Compound & Symmetry & System & Method & Remark & Result \\
\hline
AlAsSeZn & Cc & temperature: 300 & r2SCAN+rVV10 & - & lattice thermal conductivity in its best direction at 300 K by the Boltzmann equation in r2SCAN 12.59 W/(m K); mean lattice thermal conductivity with one isotope of each element at 300 K by the Boltzmann equation in r2SCAN 11.61 W/(m K); share of the heat-carrying phonons' scattering that is by four-phonon collisions at 300 K by the Boltzmann equation in r2SCAN 8.3 %; free path beyond which half of the heat is carried at 300 K by the Boltzmann equation in r2SCAN 219.0 nm; lattice thermal conductivity along a at 300 K by the Boltzmann equation in r2SCAN 11.51 W/(m K); lattice thermal conductivity along b at 300 K by the Boltzmann equation in r2SCAN 10.30 W/(m K) \\
AgCuCdSiSe4 & I-4 & - & DFT (r2SCAN) & - & lattice thermal conductivity in its best direction at 300 K by the Boltzmann equation in r2SCAN 1.22 W/(m K) \\
Al₂Ca₄Si₃Te₂Zn & P6₃/mmc & temperature: 300 & DFT (r2SCAN) & without scattering by electrons; metallic, and in good metals electrons carry most of the heat; the lattice part leaves out scattering by electrons, so may be too high & lattice thermal conductivity in its best direction at 300 K by the Boltzmann equation in r2SCAN 5.66 W/(m K); mean lattice thermal conductivity with one isotope of each element at 300 K by the Boltzmann equation in r2SCAN 4.81 W/(m K); lattice thermal conductivity along a at 300 K by the Boltzmann equation in r2SCAN 5.66 W/(m K); lattice thermal conductivity along b at 300 K by the Boltzmann equation in r2SCAN 5.66 W/(m K); lattice thermal conductivity along c at 300 K by the Boltzmann equation in r2SCAN 2.61 W/(m K) \\
CdCuGaS₃ & Cm & - & DFT (r2SCAN) & - & lattice thermal conductivity in its best direction at 300 K by the Boltzmann equation in r2SCAN 7.25 W/(m K) \\
BBrMg₂N₂ & C2/c & - & DFT (r2SCAN) & - & lattice thermal conductivity in its best direction at 300 K by the Boltzmann equation in r2SCAN 4.78 W/(m K) \\